Computed values

The (101) surface of Zr5Si4 (P41212) (ending in 2 Si over Zr) was studied in r²SCAN, where its work function equals 4.37 eV.